Computed values

Formula  Symmetry  Method  Result
Sr4Zn2AlSi5  P-6m2  DFT (r2SCAN)  unscreened plasma energy of free electrons 3.78 eV; least unscreened plasma energy over polarisations 0.31 eV; lowest plasmon 12.61 eV; sunlight absorbed by an opaque piece 55 %; daylight through a 10 nm film 43 %; width of hyperbolic range 0.61 eV
Cu2GeMn  P4/mmm  DFT (r2SCAN)  unscreened plasma energy of free electrons 4.79 eV; least unscreened plasma energy over polarisations 4.32 eV; lowest plasmon 16.72 eV; plasmonic quality −ε1/ε2 at 633 nm 0.17; sunlight absorbed by an opaque piece 37 %; daylight through a 10 nm film 22 %
AuNb5Pt4  P4/mmm  DFT (r2SCAN)  unscreened plasma energy of free electrons 5.96 eV; least unscreened plasma energy over polarisations 4.62 eV; lowest plasmon 13.37 eV; plasmonic quality −ε1/ε2 at 633 nm 0.31; sunlight absorbed by an opaque piece 35 %; daylight through a 10 nm film 18 %
GaMgN  P4/nmm  DFT (r2SCAN)  unscreened plasma energy of free electrons 6.13 eV; least unscreened plasma energy over polarisations 0.70 eV; lowest plasmon 11.93 eV; plasmonic quality −ε1/ε2 at 633 nm 1.2; sunlight absorbed by an opaque piece 37 %
AuCuSb2  Amm2  DFT (r2SCAN)  unscreened plasma energy of free electrons 5.66 eV; least unscreened plasma energy over polarisations 3.10 eV; lowest plasmon 12.81 eV; plasmonic quality −ε1/ε2 at 633 nm 0.29; sunlight absorbed by an opaque piece 37 %
BaNiZn4  Immm  DFT (r2SCAN)  unscreened plasma energy of free electrons 3.17 eV; least unscreened plasma energy over polarisations 2.47 eV; lowest plasmon 9.79 eV; plasmonic quality −ε1/ε2 at 633 nm 0.41; sunlight absorbed by an opaque piece 37 %; daylight through a 10 nm film 30 %
IrMnNbNi  Pmmm  DFT (r2SCAN)  unscreened plasma energy of free electrons 4.65 eV; least unscreened plasma energy over polarisations 4.04 eV; lowest plasmon 15.09 eV; sunlight absorbed by an opaque piece 39 %; daylight through a 10 nm film 10 %; width of hyperbolic range 0.00 eV
HoIr2  Fd-3m  DFT (r2SCAN)  unscreened plasma energy of free electrons 2.65 eV; lowest plasmon 12.95 eV; plasmonic quality −ε1/ε2 at 633 nm 0.17; sunlight absorbed by an opaque piece 34 %; daylight through a 10 nm film 13 %; mean interband ε2 from 800 to 2500 nm 62
AlHf2Ta  P4/mmm  DFT (r2SCAN)  unscreened plasma energy of free electrons 4.00 eV; least unscreened plasma energy over polarisations 3.65 eV; lowest plasmon 17.39 eV; sunlight absorbed by an opaque piece 41 %; daylight through a 10 nm film 20 %; width of hyperbolic range 0.00 eV
Ga4Sr3Zn2  P-6m2  DFT (r2SCAN)  unscreened plasma energy of free electrons 3.85 eV; least unscreened plasma energy over polarisations 0.88 eV; lowest plasmon 11.17 eV; sunlight absorbed by an opaque piece 46 %; daylight through a 10 nm film 38 %; width of hyperbolic range 0.00 eV
Ga5PdY  P4/mmm  DFT (r2SCAN)  unscreened plasma energy of free electrons 6.15 eV; least unscreened plasma energy over polarisations 4.42 eV; lowest plasmon 14.09 eV; plasmonic quality −ε1/ε2 at 633 nm 0.02; sunlight absorbed by an opaque piece 33 %; daylight through a 10 nm film 15 %
Nb5Ru6Sc  P2/m  DFT (r2SCAN)  unscreened plasma energy of free electrons 4.54 eV; least unscreened plasma energy over polarisations 3.86 eV; lowest plasmon 10.78 eV; sunlight absorbed by an opaque piece 39 %; daylight through a 10 nm film 13 %; width of hyperbolic range 0.00 eV
CuGe6Tb2  Amm2  DFT (r2SCAN)  unscreened plasma energy of free electrons 3.93 eV; least unscreened plasma energy over polarisations 2.87 eV; lowest plasmon 16.00 eV; plasmonic quality −ε1/ε2 at 633 nm 0.23; sunlight absorbed by an opaque piece 36 %; daylight through a 10 nm film 21 %
Mg2Rh5SnP2  P4/mbm  DFT (r2SCAN)  unscreened plasma energy of free electrons 4.28 eV; least unscreened plasma energy over polarisations 2.60 eV; lowest plasmon 19.21 eV; sunlight absorbed by an opaque piece 45 %; daylight through a 10 nm film 30 %; width of hyperbolic range 0.00 eV
Pt3Rh3Ti2  Pmmm  DFT (r2SCAN)  unscreened plasma energy of free electrons 4.92 eV; least unscreened plasma energy over polarisations 4.54 eV; lowest plasmon 21.57 eV; sunlight absorbed by an opaque piece 37 %; daylight through a 10 nm film 8 %; width of hyperbolic range 0.00 eV
Cu5PdSi2  Immm  DFT (r2SCAN)  unscreened plasma energy of free electrons 6.20 eV; least unscreened plasma energy over polarisations 5.65 eV; lowest plasmon 17.20 eV; plasmonic quality −ε1/ε2 at 633 nm 0.63; sunlight absorbed by an opaque piece 35 %; daylight through a 10 nm film 34 %
AgIrSc4  F-43m  DFT (r2SCAN)  unscreened plasma energy of free electrons 1.27 eV; lowest plasmon 11.88 eV; sunlight absorbed by an opaque piece 44 %; daylight through a 10 nm film 19 %; mean interband ε2 from 800 to 2500 nm 32
ScSeS  P21  DFT (r2SCAN)  unscreened plasma energy of free electrons 3.82 eV; least unscreened plasma energy over polarisations 0.11 eV; lowest plasmon 1.84 eV; interband onset 1.73 eV; width of clear window above plasmon 0.00 eV; sunlight absorbed by an opaque piece 61 %
Ga2RhTi3  P4/mmm  DFT (r2SCAN)  unscreened plasma energy of free electrons 3.36 eV; lowest plasmon 14.43 eV; sunlight absorbed by an opaque piece 44 %; daylight through a 10 nm film 21 %; mean interband ε2 from 800 to 2500 nm 36
V2Rh6Ir  C2/m  DFT (r2SCAN)  unscreened plasma energy of free electrons 3.95 eV; least unscreened plasma energy over polarisations 3.71 eV; lowest plasmon 9.43 eV; plasmonic quality −ε1/ε2 at 633 nm 0.44; sunlight absorbed by an opaque piece 25 %; daylight through a 10 nm film 7 %
Pt4Sb3Sn  Pmm2  DFT (r2SCAN)  unscreened plasma energy of free electrons 5.42 eV; least unscreened plasma energy over polarisations 5.15 eV; plasmonic quality −ε1/ε2 at 633 nm 0.59; sunlight absorbed by an opaque piece 31 %; daylight through a 10 nm film 24 %; mean interband ε2 from 800 to 2500 nm 44
Au2Pd4Zn3  C2/m  DFT (r2SCAN)  unscreened plasma energy of free electrons 6.78 eV; least unscreened plasma energy over polarisations 6.50 eV; plasmonic quality −ε1/ε2 at 633 nm 0.69; sunlight absorbed by an opaque piece 30 %; daylight through a 10 nm film 34 %; width of hyperbolic range 0.00 eV
Al3CuHfIr2Zr2  Amm2  DFT (r2SCAN)  unscreened plasma energy of free electrons 3.50 eV; least unscreened plasma energy over polarisations 1.28 eV; lowest plasmon 16.96 eV; plasmonic quality −ε1/ε2 at 633 nm 0.02; sunlight absorbed by an opaque piece 41 %; daylight through a 10 nm film 20 %
BiSb  Pmma  r2SCAN+rVV10  unscreened plasma energy of free electrons 2.47 eV; least unscreened plasma energy over polarisations 1.60 eV; lowest plasmon 14.62 eV; plasmonic quality −ε1/ε2 at 633 nm 0.30; sunlight absorbed by an opaque piece 26 %; daylight through a 10 nm film 10 %
B4PaRu  Cmmm  DFT (r2SCAN)  unscreened plasma energy of free electrons 3.07 eV; least unscreened plasma energy over polarisations 1.88 eV; lowest plasmon 20.16 eV; sunlight absorbed by an opaque piece 48 %; daylight through a 10 nm film 27 %; width of hyperbolic range 0.00 eV
Ga3Pt2Rh3  Immm  DFT (r2SCAN)  unscreened plasma energy of free electrons 4.18 eV; least unscreened plasma energy over polarisations 3.80 eV; lowest plasmon 20.08 eV; plasmonic quality −ε1/ε2 at 633 nm 0.24; sunlight absorbed by an opaque piece 40 %; daylight through a 10 nm film 25 %
MgPt2  Cmcm  DFT (r2SCAN)  unscreened plasma energy of free electrons 4.53 eV; least unscreened plasma energy over polarisations 3.84 eV; lowest plasmon 20.50 eV; plasmonic quality −ε1/ε2 at 633 nm 0.21; sunlight absorbed by an opaque piece 37 %; daylight through a 10 nm film 19 %
V12IrGe3  Pmmm  DFT (r2SCAN)  unscreened plasma energy of free electrons 2.34 eV; least unscreened plasma energy over polarisations 2.15 eV; lowest plasmon 20.60 eV; plasmonic quality −ε1/ε2 at 633 nm 0.14; sunlight absorbed by an opaque piece 35 %; daylight through a 10 nm film 14 %
Ge2PtRb  Cmcm  DFT (r2SCAN)  unscreened plasma energy of free electrons 3.78 eV; least unscreened plasma energy over polarisations 1.97 eV; lowest plasmon 11.90 eV; sunlight absorbed by an opaque piece 53 %; daylight through a 10 nm film 38 %; width of hyperbolic range 0.00 eV
Ir3Rh3Ti2  Pmmm  DFT (r2SCAN)  unscreened plasma energy of free electrons 5.87 eV; least unscreened plasma energy over polarisations 5.67 eV; lowest plasmon 12.01 eV; sunlight absorbed by an opaque piece 35 %; daylight through a 10 nm film 8 %; width of hyperbolic range 0.00 eV
Al3BaZn  I4mm  DFT (r2SCAN)  unscreened plasma energy of free electrons 4.54 eV; least unscreened plasma energy over polarisations 3.53 eV; lowest plasmon 11.73 eV; sunlight absorbed by an opaque piece 41 %; daylight through a 10 nm film 18 %; width of hyperbolic range 0.00 eV
CoGa6Sr  P4/mmm  DFT (r2SCAN)  unscreened plasma energy of free electrons 4.91 eV; least unscreened plasma energy over polarisations 4.04 eV; lowest plasmon 13.92 eV; sunlight absorbed by an opaque piece 38 %; daylight through a 10 nm film 22 %; width of hyperbolic range 0.00 eV